Computed values

Mg2CdSe3 (Cc), carriers: holes / HSE / hole mass m_h along the lowest-mass direction with the HSE06 hybrid functional 0.95 m0 / HSE06 hole effective mass along the heaviest direction 1.29 m0 / assured DOS mass m_d* for holes from HSE06 1.49 m0 / hole Fermi surface complexity factor (HSE06) 1.5 / assured N_v*K* for holes (HSE06) 1.5 / minimum same-k energy spacing between the topmost valence band and the next near the valence band maximum in HSE06 0.01 eV